Crystal  Space group  Theory  Result
ZrNiB4  Pbam, no. 55  DFT-r2SCAN  convex hull distance ΔE_hull 8 meV per atom; energy of cohesion 6.46 eV atom⁻¹; N(EF) 0.29 per eV per atom; unrenormalized Sommerfeld coefficient γ0 4.08 mJ/(mol K²); ρ 6.03 g/cm3
YSc2PtAu2In3  Amm2, no. 38  DFT-r2SCAN  convex hull distance ΔE_hull 8 meV per atom; energy of cohesion 4.42 eV atom⁻¹; N(EF) 0.43 per eV per atom; unrenormalized Sommerfeld coefficient γ0 9.09 mJ/(mol K²); ρ 9.82 g/cm3; formation energy with SOC -0.893 eV atom⁻¹
Ba4Sr4Ca3  C2/m, no. 12  DFT-r2SCAN  convex hull distance ΔE_hull 16 meV per atom; energy of cohesion 1.96 eV atom⁻¹; N(EF) 0.70 per eV per atom; unrenormalized Sommerfeld coefficient γ0 18.0 mJ/(mol K²); ρ 2.74 g/cm3
K3Ce2ZrS6  C2/m, no. 12  r2SCAN+rVV10  convex hull distance ΔE_hull 41 meV per atom; energy of cohesion 4.97 eV atom⁻¹; N(EF) 0.29 per eV per atom; unrenormalized Sommerfeld coefficient γ0 8.3 mJ/(mol K²); ρ 3.61 g/cm3
Pd6AuZn2  P42/mnm  DFT-r2SCAN  convex hull distance ΔE_hull 24 meV per atom; energy of cohesion 3.76 eV atom⁻¹; N(EF) 0.48 per eV per atom; unrenormalized Sommerfeld coefficient γ0 10.17 mJ/(mol K²); ρ 11.99 g/cm3; formation energy with SOC -0.323 eV atom⁻¹
HfZrTiNiPd3As4  Pm  DFT-r2SCAN  convex hull distance ΔE_hull 18 meV per atom; energy of cohesion 4.94 eV atom⁻¹; N(EF) 0.10 per eV per atom; unrenormalized Sommerfeld coefficient γ0 2.6 mJ/(mol K²); ρ 8.81 g/cm3; formation energy with SOC -0.829 eV atom⁻¹
CrTa2Te6  P-1, no. 2  r2SCAN+rVV10  convex hull distance ΔE_hull 32 meV per atom; energy of cohesion 4.32 eV atom⁻¹; N(EF) 0.24 per eV per atom; unrenormalized Sommerfeld coefficient γ0 5.22 mJ/(mol K²); ρ 7.79 g/cm3; formation energy with SOC -0.383 eV atom⁻¹
ScZrNiRu  F-43m, no. 216  DFT-r2SCAN  convex hull distance ΔE_hull 52 meV per atom; energy of cohesion 5.71 eV atom⁻¹; N(EF) 0.62 per eV per atom; unrenormalized Sommerfeld coefficient γ0 5.80 mJ/(mol K²); ρ 7.46 g/cm3
CoV2F9  C2, no. 5  r2SCAN+U  convex hull distance ΔE_hull 31 meV per atom; N(EF) 0.16 per eV per atom; unrenormalized Sommerfeld coefficient γ0 4.6 mJ/(mol K²); ρ 3.20 g/cm3
La2PdZn4Si3  P-4m2, no. 115  DFT-r2SCAN  convex hull distance ΔE_hull 91 meV per atom; energy of cohesion 3.74 eV atom⁻¹; N(EF) 0.36 per eV per atom; unrenormalized Sommerfeld coefficient γ0 8.5 mJ/(mol K²); ρ 6.50 g/cm3
Ca2Au3Sn  Fmmm, no. 69  DFT-r2SCAN  convex hull distance ΔE_hull 58 meV per atom; energy of cohesion 3.67 eV atom⁻¹; N(EF) 0.28 per eV per atom; unrenormalized Sommerfeld coefficient γ0 3.96 mJ/(mol K²); ρ 9.36 g/cm3; formation energy with SOC -0.729 eV atom⁻¹
Sr2Ag2Sn  C2/c, no. 15  DFT-r2SCAN  convex hull distance ΔE_hull 10 meV per atom; energy of cohesion 3.00 eV atom⁻¹; N(EF) 0.16 per eV per atom; unrenormalized Sommerfeld coefficient γ0 1.85 mJ/(mol K²); ρ 6.09 g/cm3; formation energy with SOC -0.487 eV atom⁻¹
Hf2GaC  P63/mmc  DFT-r2SCAN  convex hull distance ΔE_hull 20 meV per atom; energy of cohesion 6.64 eV atom⁻¹; N(EF) 0.25 per eV per atom; unrenormalized Sommerfeld coefficient γ0 2.36 mJ/(mol K²); ρ 11.24 g/cm3; formation energy with SOC -0.848 eV atom⁻¹
MnAu6Al  I4/mmm, no. 139  DFT-r2SCAN  convex hull distance ΔE_hull 28 meV per atom; energy of cohesion 3.64 eV atom⁻¹; N(EF) 0.28 per eV per atom; unrenormalized Sommerfeld coefficient γ0 5.28 mJ/(mol K²); ρ 15.6 g/cm3; formation energy with SOC -0.225 eV atom⁻¹
Sc12In3Sn  P4/mmm  DFT-r2SCAN  convex hull distance ΔE_hull 16 meV per atom; energy of cohesion 4.07 eV atom⁻¹; N(EF) 0.69 per eV per atom; unrenormalized Sommerfeld coefficient γ0 26.1 mJ/(mol K²); ρ 4.50 g/cm3; formation energy with SOC -0.399 eV atom⁻¹
U2Mo3Ge4  P21/c  DFT-r2SCAN  convex hull distance ΔE_hull 4 meV per atom; energy of cohesion 5.14 eV atom⁻¹; N(EF) 0.72 per eV per atom; unrenormalized Sommerfeld coefficient γ0 15.30 mJ/(mol K²); ρ 10.81 g/cm3; formation energy with SOC -0.341 eV atom⁻¹